crystal, symmetry, case, functional, result
CaBi2Ta2O9, Cmc21, -, r2SCAN, magnetic moment 0.00 Bohr magnetons per atom
Cs2NaCrF6 (cesium sodium chromium fluoride), Fm-3m, -, PBEsol+DMFT, maximum PM-phase persistent d-shell moment 2.933 μ_B; largest equal-time local magnetic moment of any d shell 3.014 μ_B
CrCsH2F6, C2/c, -, r2SCAN+U+rVV10, average electron effective mass 20.00 m_e
C10H8N2O4, P21, -, r2SCAN, "E_g (r2SCAN, no SOC) 2.79 eV"
BaCu2GaS4 (barium copper gallium sulfide), I-42m, -, r2SCAN, formation energy from the elements -0.98 eV/atom
TlMo3Se3 (thallium molybdenum selenide), P6_3/m, (10-10) surface, r2SCAN, surface energy γ 0.14 J/m2
Sc3InC2 (scandium indium carbide), P6_3/mmc, -, r2SCAN, Sc-3d N(E_F) per eV per Sc atom 0.17; In-5s N(E_F) per eV per In atom 0.082; In-5p N(E_F) per eV per In atom 0.57; C-2p N(E_F) per eV per C atom 0.21
Na2Al2As3 (sodium aluminum arsenide), P2_1/c, "+2.4% biaxial strain in the (010) plane, other dimensions held", r2SCAN, calculated band gap 1.53 eV
C3H5N5, P2_1/c, at 4 GPa, r2SCAN+D3(BJ), maximum distance from H to its first-shell neighbors 1.086 Å; ΔV/V -15.60 %
BaSrSi4, C2221, -, r2SCAN, CIE L* 79; CIELAB red-green coordinate a* -4; b* value 3; chroma C* 5
intermetallic Np2Ni2In, P4/mbm, -, r2SCAN, absolute local spin moment on Np including SOC 3.27 μ_B
intermetallic VWFe2, P4/mmm, -, r2SCAN, width of the photon-energy range with hyperbolic dispersion 0.00 eV; mean interband ε″ (800–2500 nm) 48